{"compound": "tetragonal Al1 Ge1 Nd1", "space_group": "#109", "method": "vdW-DF-cx", "volume of the unit cell (Z = 4) [Å³]": 261.4}
{"compound": "wurtzite InP", "space_group": "P63mc", "method": "MACE-MPA-0+D3(BJ) (machine-learned potential)", "volume of the conventional unit cell [Å³]": 103.5, "number of formula units Z": 2}
{"compound": "tetragonal Ba1 O1 Sb2 Sr3", "space_group": "#107", "method": "LDA", "volume of the conventional unit cell [Å³]": 420.8, "number of formula units Z": 2}
{"compound": "cubic Au1 Cu1", "space_group": "#221", "method": "SG4", "cell volume V (2 atoms) [Å³]": 28.32}